Simulation summary

compound	space group	functional	r2SCAN frequency of the lowest optical mode at Γ (negative values denote imaginary frequencies) [cm-1]	DFT (r2SCAN) frequency of the lowest-lying period-doubling lattice mode (imaginary taken as negative) [cm-1]	frequency of the most unstable phonon mode from r2SCAN (negative, or 0 if all modes are stable) [cm-1]	upper limit of the r2SCAN phonon spectrum [cm-1]	lattice vibrational entropy (r2SCAN, T = 298 K) [J/(mol K)]
CaH2F4	Fddd	r²SCAN, harmonic	56	70	0	2001	133.0